DFT results

According to r2SCANh, HfO2 (hafnia) [P21/c] has a unit cell volume of 207.9 Å³, a number of atoms in the cell of 18 and a volume per atom of 11.55 Å³.
At the PBE+U level, gamma′-tetrairon nitride shows a unit cell volume (Z = 1) of 62.70 Å³.
At the r2SCAN meta-GGA level, Ga3Si6P3N16 [P1] shows a unit cell volume (28 atoms) of 300.4 Å³.
At the DFT (PBEsol) level, Ba2ScBiHf2O9 [Cmmm] shows a unit cell volume (Z = 2) of 417.4 Å³.
At the DFT (PBEsol) level, Sn5Pb3Si2 [Imm2] shows a unit-cell volume (Z = 2) of 665.4 Å³.
According to vdW-DF3-opt2, P4SeS [P-1] has a unit cell volume (12 atoms) of 243.9 Å³.
According to MACE-MPA-0 (machine-learned potential), InAlSe3 [R-3c] has a unit cell volume (hexagonal axes) of 704.3 Å³, a number of formula units Z of 6 and a volume per atom of 23.48 Å³.
At the r2SCAN meta-GGA level, In3Ga2As4Sb [R3m] shows a unit-cell volume (hexagonal axes) of 824.0 Å³ and a number of atoms in the cell of 30.
According to r2SCAN meta-GGA, Fr3GaF6 [Fm-3m] has a unit-cell volume (40 atoms) of 874.8 Å³ and a volume per atom of 21.87 Å³.
At the r2SCAN meta-GGA level, LuAgCuAl [F-43m] shows a volume of the conventional unit cell (16 atoms) of 277.8 Å³.
At the HSEsol level, Li3CaMgPN4 [P21/m] shows a volume of the unit cell of 196.8 Å³, a number of formula units Z of 2 and a volume per atom of 9.840 Å³.
At the SevenNet-l3i5 (machine-learned potential) level, IrCuAl2 [Cmmm] shows a unit cell volume (Z = 6) of 392.4 Å³.